| Crystal | Space group | Functional | Result |
|---|---|---|---|
| OSnZr$_{3}$ | Cmcm | r2SCAN | nearest neighbours (Zr–O) 2.30 Å; nearest neighbours (Zr–Sn) 2.93 Å |
| Li$_{8}$NbO$_{6}$ | P-1 | r2SCAN shifted to the HSE06 gap | calculated onset above band gap 0.26 eV; onset of direct absorption at 10 per μm 3.12 eV; direct absorption at 589 nm 0.69 per μm; efficiency of an ideal solar cell 0.5 μm thick by direct absorption 12.0 % |